Computed values

defect chalcopyrite CdIn$_2$Te$_4$ [I-4, #82] / PBE+D3 / cell volume (14 atoms): 485.5 Å³
SnMoO5 [Pmn21] / DFT-PBEsol / cell volume (Z = 2): 196.2 Å³
Ba$_3$SnO$_4$ [I4/mmm, #139] / AM05 / cell volume (Z = 2): 311.7 Å³ / volume per atom: 19.48 Å³
ZrPtS$_4$ [Cm, #8] / HSE06+D3(BJ) / cell volume (Z = 2): 226.7 Å³
MnCdV$_2$O$_7$ [C2, #5] / r2SCAN+rVV10 / cell volume: 286.6 Å³ / number of formula units Z: 2 / volume per atom: 13.03 Å³
CdS [P3m1] / mBEEF / cell volume: 516.2 Å³ / number of atoms in the cell: 20 / volume per atom: 25.81 Å³
LiYTi$_2$O$_6$ [Pmc2$_1$, #26] / DFT-r2SCAN / cell volume (Z = 2): 216.4 Å³ / volume per atom: 10.82 Å³
Sr$_3$Bi$_2$S$_4$Te$_2$ [R-3m, #166] / r2SCAN+D3(BJ) / cell volume (hexagonal axes, 33 atoms): 970.6 Å³
TiTaRu$_2$Si$_4$ [P4mm, #99] / PET-OMat-S (machine-learned potential) / cell volume: 119.5 Å³ / number of formula units Z: 1 / volume per atom: 14.93 Å³
CsZnCdBO3Cl2 [R3] / DFT-PBEsol / cell volume (hexagonal axes, Z = 3): 658.2 Å³
SrAuAs [P6$_3$/mmc, #194] / r2SCAN+SOC / cell volume (Z = 2): 148.1 Å³ / volume per atom: 24.68 Å³
CdZn$_5$Se$_6$ [P3m1, #156] / Stillinger-Weber (force field) / cell volume (12 atoms): 282.5 Å³
Ba$_2$CaTeO$_6$ [I4/m, #87] / DFT-PBEsol / cell volume: 293.9 Å³ / number of atoms in the cell: 20 / volume per atom: 14.69 Å³
ZrTi$_5$N$_6$ [C2/m, #12] / DFT-PBE / cell volume (Z = 2): 241.1 Å³
BaMgSbH [P4/nmm, #129] / PET-OMat-S (machine-learned potential) / cell volume: 207.9 Å³ / number of atoms in the cell: 8
alpha-quartz SiO$_2$ / DFT (LDA) / cell volume (Z = 3): 110.9 Å³ / volume per atom: 12.32 Å³